Within r2SCAN+rVV10, BiGaTe (space group Pm) is found to have a shortest contact between layers of 4.04 Å.